First-principles data

Sm2TiO5 (Pnma)
functional: r²SCAN
mean electron mass: 2.60 m_e

Rb3WO3F3 (R3)
functional: M11-L
remark: doubtful
mean electron mass: 2.21 m_e

CaMgAsBr (R-3m)
functional: r²SCAN+rVV10
mean electron mass: 0.45 m_e

BiInCl4 (C2/c)
functional: r²SCAN+rVV10
mean electron mass: 1.00 m_e